Simulation summary

According to r²SCAN + SOC, AlAs has a thermopower S (undoped, T = 900 K) of -307 μV K⁻¹.